Crystal  Symmetry  Theory  Remark  Result
MnRu2Zn  Fm-3m  SCAN  not the ground state; doubtful  unit-cell volume (Z = 4) 209.7 Å³
SrLaFe  Cmcm  DFT-HSE06  doubtful: it relaxed to a cell whose proportions differ from the given one's by over 8%  unit-cell volume 442.2 Å³; number of formula units Z 4; volume per atom 36.85 Å³
Mg3Al4  C2/m  DFT (LDA)  -  unit-cell volume (Z = 2) 253.5 Å³
MgCd5Ga2  Amm2  DFT-r2SCAN  -  unit-cell volume (16 atoms) 332.7 Å³; volume per atom 20.80 Å³
ScBiS  P4/nmm  DFT-HSE06  -  unit-cell volume (Z = 2) 140.3 Å³
TiS2  P2_1/c  CHGNet 0.3.0 (machine-learned potential)  -  unit-cell volume 213.3 Å³; number of atoms in the cell 12; volume per atom 17.77 Å³
Sr2La2MgTi3O12  P1  DFT-r2SCAN  -  unit-cell volume (Z = 1) 241.0 Å³; volume per atom 12.05 Å³
CaZrV2O8  I-4m2  r2SCAN+D3(BJ)-ATM  -  unit-cell volume 300.1 Å³; number of atoms in the cell 24; volume per atom 12.50 Å³
WAl4  Cm  revPBE  -  unit-cell volume 492.0 Å³; number of atoms in the cell 30
K3InP2  Ibam  MACE-MPA-0 (machine-learned potential)  -  unit-cell volume (Z = 4) 775.8 Å³
CeGa  R-3m  DFT-r2SCAN  -  unit-cell volume (hexagonal axes, 6 atoms) 129.2 Å³
Ta4Mo  R-3m  SevenNet-l3i5 (machine-learned potential)  -  unit-cell volume (hexagonal axes, 15 atoms) 266.3 Å³
La3Pt7Si4  C2/m  DFT-r2SCAN  -  unit-cell volume 517.7 Å³; number of atoms in the cell 28
Fe3Co2Al3  R3m  EAM (force field)  -  unit-cell volume (hexagonal axes) 304.6 Å³; number of atoms in the cell 24
CaHf2W2S6  P4/mmm  PET-OMAD-S (machine-learned potential)  -  unit-cell volume (11 atoms) 207.8 Å³; volume per atom 18.89 Å³
Si3GeSn2  I-4m2  PET-OMAD-S (machine-learned potential)  -  unit-cell volume (Z = 2) 299.0 Å³